Computed values

compound & space group & method & result \\
\hline
Cu2AlBS4 & I-4, #82 & the study of doping limits (r²SCAN, against HSE06's band edges) & n-type doping limit below the conduction-band bottom 1.54 eV; p-type doping limit above the valence-band top -0.24 eV; higher doping limit 1.54 eV \\
Zr2Si2Te4Se3 & P-1, #2 & the study of doping limits (r²SCAN+rVV10, against HSE06's band edges) & n-type doping limit below the conduction-band bottom -1.58 eV \\
GeSe2 & P4_2/nmc, #137 & the study of doping limits (r²SCAN+rVV10, against HSE06's band edges) & n-type doping limit below the conduction-band bottom -0.27 eV \\
MgCd2O3 & Cmc21 & the study of doping limits (r²SCAN, against HSE06's band edges) & n-type doping limit below the conduction-band bottom -1.91 eV; p-type doping limit above the valence-band top 0.50 eV \\
CaCd7O8 & Fmm2 & the study of doping limits (r²SCAN, against HSE06's band edges) & n-type doping limit below the conduction-band bottom -1.98 eV; p-type doping limit above the valence-band top 0.33 eV \\
Hf2(CN2)N2 & P-3m1 & the study of doping limits (r²SCAN, against HSE06's band edges) & n-type doping limit below the conduction-band bottom 0.56 eV; p-type doping limit above the valence-band top 0.70 eV; higher doping limit 0.70 eV \\